Formula & Symmetry & System & Functional & CO adsorption energy (r2SCAN) [eV] \\
\hline
zirconium tantalum carbide (Zr$_{2}$TaC$_{2}$) & C2/c & (1 0 -1) surface plane, slab: large & DFT (r2SCAN) & -4.16 \\